Calculated properties

CuAu-ordered GaSb0.5As0.5 (space group P-4m2) by r2SCAN+rVV10 -> electron mass (in the ab plane) 0.045 m_e, electron mass (along c) 0.048 m_e
CsBiO3 (space group R-3) by r²SCAN -> electron mass (in the ab plane) 0.43 m_e, electron mass (along c) 0.97 m_e
Cs2F6KTl (space group C2/m) by r²SCAN -> electron mass (at 7° from the normal to the bc plane) 0.90 m_e, electron mass (across that direction) 0.89 m_e
O6PbPdTe (space group P-31c) by r²SCAN -> electron mass (in the ab plane) 1.9 m_e, electron mass (along c) 3.2 m_e
Cs2H5MgRb (space group Immm) by r²SCAN -> electron mass (along a) 0.47 m_e, electron mass (along b) 0.52 m_e, electron mass (along c) 0.86 m_e
F6InKNa2 (space group R3) by r²SCAN -> electron mass (in the ab plane) 0.65 m_e, electron mass (along c) 0.66 m_e
Cs3BaGe2Cl9 (space group P-3m1) by r2SCAN+rVV10 -> electron mass (in the ab plane) 0.57 m_e, electron mass (along c) 0.96 m_e
AlF4Rb (space group I4/mcm) by r²SCAN -> electron mass (in the ab plane) 0.51 m_e, electron mass (along c) 0.53 m_e
C10H10N2O8S2Zn (space group P-1) by r2SCAN+rVV10 -> electron mass (at 2° from b) 3.3 m_e, electron mass (at 11° from c) 28 m_e, electron mass (normal to the bc plane) 36 m_e
Li3InAs2 (space group Ibam) by r²SCAN -> electron mass (along b) 0.28 m_e, electron mass (along c) 0.34 m_e, electron mass (along a) 0.39 m_e
Na3GaS3 (space group P21/c) by r²SCAN -> electron mass (along b) 0.31 m_e, electron mass (at 17° from [10−1]) 0.32 m_e, electron mass (at 24° from [101]) 0.34 m_e
Hg3As2Br2 (space group P-1) by r2SCAN+rVV10 -> electron mass (at 10° from [111]) 0.15 m_e, electron mass (at 28° from [10−1]) 0.88 m_e, electron mass (at 13° from b) 1.5 m_e
HgC4N2H4Cl2 (space group Imma) by r2SCAN+rVV10 -> electron mass (along a) 2.0 m_e, electron mass (along b) 2.2 m_e, electron mass (along c) 18 m_e
Ce2NOSb (space group I-4m2) by r²SCAN -> electron mass (in the ab plane) 33 m_e, electron mass (along c) 22 m_e
MgHgS2 (space group R-3m) by r²SCAN -> electron mass (in the ab plane) 0.59 m_e, electron mass (along c) 0.21 m_e
ordered Ga0.5Al0.5Sb (space group P-4m2) by r2SCAN+rVV10 -> electron mass (in the ab plane) 0.14 m_e, electron mass (along c) 0.14 m_e
K2MgMo4O16Zr (space group C2/m) by r²SCAN -> electron mass (along b) 0.65 m_e, electron mass (at 17° from the normal to the bc plane) 18 m_e, electron mass (at 17° from c) 44 m_e
Cs2MnSe2 (space group Ibam) by r2SCAN+rVV10 -> electron mass (along c) 0.39 m_e, electron mass (along a) 0.41 m_e, electron mass (along b) 0.42 m_e
K3SmTb2Te6 (space group C2/m) by r2SCAN+rVV10 -> electron mass (along b) 0.41 m_e, electron mass (along a) 0.41 m_e, electron mass (normal to the ab plane) 0.72 m_e
C13H19ClO3 (space group P21) by r2SCAN+rVV10 -> electron mass (along a) 17 m_e
6H-Ba3Cr2MoO9 by r2SCAN+U -> electron mass (in the ab plane) 1.5 m_e
NaCoNbSe3 (space group P21/m) by r²SCAN -> electron mass (along b) 0.23 m_e, electron mass (at 21° from the normal to the bc plane) 7.3 m_e, electron mass (at 10° from [10−1]) 43 m_e
YCo(CN)6 (space group P63/mmc) by r²SCAN -> electron mass (in the ab plane) 1.8 m_e, electron mass (along c) 1.6 m_e
NaO8P2Ru (space group R-3) by r²SCAN -> electron mass (in the ab plane) 2.5 m_e